DFT results

DFT-r2SCAN gives Sr2La2MgTi3O12 (P1, #1) a minimum titanium–oxygen bond distance d_min of 1.89 Å, a minimum magnesium–oxygen bond distance d_min of 2.04 Å, a minimum lanthanum–oxygen bond distance d_min of 2.41 Å and a minimum strontium–oxygen bond distance d_min of 2.50 Å.
PBEsol+SOC predicts that a neutral interstitial hydrogen atom in MgZnGa2Al2O8 (Imm2, #44) (simulation box of 28 atoms) has a total spin magnetic moment of the cell of 1 μB, a maximum atom-resolved spin moment of 0.293 μB and a maximum magnitude of the site-projected orbital moment of 0.003 μB.
r2SCAN+rVV10 gives C10H21ClN2O (P2_1, #4) an electron effective mass of 6.20 m0.
DFT-r2SCAN gives the 193Ir Mössbauer spectrum of IrSe2F (C2/m) an isomer shift at Ir nuclei with respect to a metallic Ir absorber of -0.94 mm/s.